Computed values

When Cs₂MgSn₃Se₈ (P2₁2₁2₁) is calculated with r²SCAN0, the unit cell volume (Z = 4) is 1959 Å³. We ran HSE06 hybrid DFT on LiGeP (R3m) and found that its volume of the unit cell (hexagonal axes) is 207.0 Å³ and its number of atoms in the cell is 9. We ran r²SCAN+U on VSiF₆ (P3̄1c) and found that its unit cell volume is 176.3 Å³ and its number of formula units Z is 2. When Y2AuIn (P4/mmm) is calculated with DFT (PBE), the volume of the conventional unit cell is 100.8 Å³ and the number of atoms in the cell is 4.